First-principles data

[r2SCAN meta-GGA] Y2C2Te (No. 15): volumetric mass density = 5.41 g/cm3, signed distance to the hull of all other phases (positive above) = 29 meV/atom, cohesive energy = 6.07 eV per atom, N(EF) = 0.20 per eV per atom
[HSE06 hybrid DFT] RuRhZnSn (No. 216): theoretical VBM–CBM gap = 0.00 eV
[r2SCAN meta-GGA] Cd3Zn4S7 (R3m): lowest optical phonon frequency at Γ (imaginary shown as negative) = 25.76 1/cm, direction-averaged lattice contribution to the thermal conductivity at 300 K = 7.143 W/m-K, lattice thermal conductivity perpendicular to the c axis at 300 K = 7.726 W/m-K, κL along the c axis at 300 K = 5.978 W/m-K, average lattice thermal conductivity of the isotopically pure crystal at 300 K = 7.397 W/m-K
[r2SCAN meta-GGA] Cu2InAlSeS3 (P1): wavenumber of the most intense Raman band = 286 1/cm, strongest Raman peak area as % of total spectral area = 27, Raman efficiency of the strongest peak = 3600 ×10⁻⁹ per cm per sr, Raman scattering efficiency dS/dΩ summed over all modes = 13000 ×10⁻⁹ per cm per sr, Tr(ε∞)/3 = 7.28
[r2SCAN meta-GGA] Ti4FeAl2O (No. 164): magnetization M = 0.14 μB/atom
[r2SCAN+rVV10] amorphous Se-Sb-Ge (17 at.% Sb and 9 at.% Ge, balance Se) (remark: a learned potential made the glass; this method failed its lab check; its conductivities tend to be low): 100 K thermal conductivity by the Allen-Feldman (AF) method = 0.128 W/m-K, 150 K thermal conductivity by the Allen-Feldman (AF) method = 0.134 W/m-K, 200 K thermal conductivity by the Allen-Feldman (AF) method = 0.136 W/m-K, 250 K thermal conductivity by the Allen-Feldman (AF) method = 0.138 W/m-K, 400 K thermal conductivity by the Allen-Feldman (AF) method = 0.139 W/m-K, 500 K thermal conductivity by the Allen-Feldman (AF) method = 0.139 W/m-K
[r2SCAN+rVV10] LaGa2Br5 (C2/c): minimum Ga–Br interatomic distance = 2.86 Å, minimum La–Br interatomic distance = 2.92 Å
[RPA@r2SCAN] zinc-blende MgSe (F-43m): heat of formation = -1.52 eV per atom [experiment: MgSe (phase not stated): formation enthalpy -272.9 kJ/mol, or -1.414 eV/atom]
[r2SCAN shifted to the HSE06 gap] Ca2TaN3 (No. 36): photon energy at which the direct absorption coefficient reaches 1 μm⁻¹ = 4.24 eV, theoretical onset energy in excess of the band gap Eg = 0.20 eV, photon energy at which the direct absorption coefficient reaches 10 μm⁻¹ = 4.45 eV, linear absorption coefficient (direct transitions, 589 nm) = 0.00 per μm, maximum theoretical PV efficiency for a 0.5-micrometer-thick absorber (direct absorption only) = 0.0 %
[PET-MAD-S 1.6 (machine-learned potential)] TiTaNbIr (F-43m), -0.5% biaxial strain in the (001) plane: lowest optical phonon frequency at Γ (imaginary shown as negative) = 127.6 1/cm
[r2SCAN meta-GGA] trirutile-type MgBi2O6, uniaxial strain ε = +3% along [001]: theoretical VBM–CBM gap = 0.00 eV [experiment: MgBi2O6 (P42/mnm): band gap 1.8 eV (approximate, n-type conducting)]
[r2SCAN+U] LiMnF3 (No. 161): bulk modulus B0 = 62 GPa
[r2SCAN meta-GGA] amorphous In41Sn32Zn27 oxide (remark: a learned potential made the glass): static dielectric constant = 15.484
[r2SCAN meta-GGA] La6CoIr2Au (R3): density of electronic states at εF = 0.71 per eV per atom
[r2SCAN meta-GGA] Ca2Mg (No. 123): V/N = 35.3 Å3/atom
[HSE06 hybrid DFT] NiBrF2 (R-3m): maximum absolute site-projected moment within Ni spheres = 1.76 μB, maximum absolute site-projected moment within Br spheres = 0.16 μB, maximum absolute site-projected moment within F spheres = 0.10 μB
[MS2] BaScCu2Ge2 (P-3m1): N(E) within ~0.2 eV of EF = 0.412 states/eV per atom
[DFT (PBEsol)] ScAlN2 (No. 156): elastic stiffness constant C33 = 171.7 GPa, elastic stiffness constant C44 = 73.79 GPa, Voigt-Reuss-Hill Poisson ratio ν_VRH = 0.331, polycrystalline longitudinal sound velocity = 8.489 km s⁻¹, shear sound speed (polycrystalline) = 4.269 km s⁻¹, θD from elastic constants = 618.6 K
[r2SCAN+rVV10] Y2Te2S (C2/m): magnetization M = 0.00 μB/atom
[OFR2] Ni3Sn4 (No. 12): bulk modulus B0 = 116 GPa
[r2SCAN meta-GGA] ScNi2Al3 (No. 191): ⟨q_Bader⟩(Sc) = 1.60 e, ⟨q_Bader⟩(Ni) = -2.79 e, ⟨q_Bader⟩(Al) = 1.33 e
[r2SCAN meta-GGA] Ta2NbB2 (No. 127): average imaginary part of the interband relative permittivity (800–2500 nm) = 33
[r2SCAN+rVV10 with HSE06 band edges] Fm-3m CaTe(100) on P21/c Ba2TiO4(001): valence-band offset (CaTe minus Ba2TiO4) = 2.86 eV, conduction-band offset (CaTe minus Ba2TiO4) = -0.88 eV
[r2SCAN meta-GGA] CuAg4Ga4 (I4/mmm): electron occupation of the 3d subshell per copper atom = 9.8, DOS-weighted average of E − EF over occupied Cu 3d states = -2.84 eV, electron occupation of the 4d subshell per silver atom = 9.8, DOS-weighted average of E − EF over occupied Ag 4d states = -5.42 eV, electron occupation of the 4s subshell per gallium atom = 1.3, DOS-weighted average of E − EF over occupied Ga 4s states = -6.08 eV